First-principles data

In6BP4As3 (R3m) by hybrid DFT (HSE06) → unit cell volume (hexagonal axes, 42 atoms) 1042 Å³, volume per atom 24.80 Å³
AlGa₂ScSe₆ (R3, rhombohedral) by DFT (PBE) → volume of the unit cell (hexagonal axes, Z = 3) 684.9 Å³